crystal; symmetry; method; remark; result
Sr3La(CN2)2F5; Cm, No. 8; r²SCAN; signs depend on the cell's orientation; "electro-optical coefficient r11 -1.06 pm/V; electro-optical coefficient r33 0.99 pm/V; electro-optical coefficient r13 -0.92 pm/V; electro-optical coefficient r53 -0.05 pm/V"
lithium zinc germanate; Pmn2_1, No. 31; r²SCAN; signs depend on the cell's orientation; "electro-optical coefficient r33 -1.42 pm/V; electro-optical coefficient r23 0.90 pm/V; electro-optical coefficient r13 0.68 pm/V; electro-optical coefficient r42 0.47 pm/V; electro-optical coefficient r51 0.30 pm/V"
silver cadmium iodide; I-42m, No. 121; r2SCAN and r2SCAN+rVV10; signs depend on the cell's orientation; "electro-optical coefficient r41 5.30 pm/V; electro-optical coefficient r63 4.97 pm/V"
Ag2Nb4O11; Cc, No. 9; r²SCAN; signs depend on the cell's orientation; "electro-optical coefficient r33 74.2 pm/V; electro-optical coefficient r42 30.3 pm/V; electro-optical coefficient r31 -17.0 pm/V; electro-optical coefficient r62 8.67 pm/V; electro-optical coefficient r11 8.03 pm/V; electro-optical coefficient r23 5.57 pm/V"
MgAl2Te4; I-4, No. 82; r2SCAN and r2SCAN+rVV10; signs depend on the cell's orientation; "electro-optical coefficient r41 -2.96 pm/V; electro-optical coefficient r63 -2.68 pm/V; electro-optical coefficient r13 0.73 pm/V; electro-optical coefficient r51 0.62 pm/V"
RhSi2O(PO4)3; P321, No. 150; r²SCAN; signs depend on the cell's orientation; "electro-optical coefficient r11 0.11 pm/V; electro-optical coefficient r41 -0.02 pm/V"
ordered CaGe0.5Si0.5N2; I-4, No. 82; r²SCAN; signs depend on the cell's orientation; "electro-optical coefficient r63 -3.35 pm/V; electro-optical coefficient r41 -1.79 pm/V; electro-optical coefficient r51 0.59 pm/V; electro-optical coefficient r13 0.53 pm/V"
gallium antimonate; I4_1md, No. 109; r²SCAN; signs depend on the cell's orientation; "electro-optical coefficient r33 0.45 pm/V; electro-optical coefficient r13 0.44 pm/V; electro-optical coefficient r51 -0.05 pm/V"
Li2BeSiO4; Pc; r²SCAN; signs depend on the cell's orientation; "electro-optical coefficient r23 0.10 pm/V; electro-optical coefficient r13 -0.10 pm/V; electro-optical coefficient r42 0.09 pm/V; electro-optical coefficient r33 -0.02 pm/V"
ordered CdSiAs0.5P1.5; C2, No. 5; r²SCAN; signs depend on the cell's orientation; "electro-optical coefficient r63 -2.05 pm/V; electro-optical coefficient r22 -0.14 pm/V"
Ag3NbTe4; P-43m, No. 215; r2SCAN and r2SCAN+rVV10; signs depend on the cell's orientation; electro-optical coefficient r41 0.43 pm/V
Mg2ZnMoN4; I-42m, No. 121; r²SCAN; signs depend on the cell's orientation; "electro-optical coefficient r41 1.90 pm/V; electro-optical coefficient r63 1.24 pm/V"